With r2SCAN+rVV10, we obtain for Y5Bi4Se [I4/m] an optical transmission window width above the lowest-energy plasmon of 0.00 eV, a hyperbolic bandwidth of 0.00 eV, a C* value in CIELAB colour space of 2, a lightness L* of 69, an a* (redness/greenness) of -2 and a CIELAB yellow-blue coordinate b* of 1.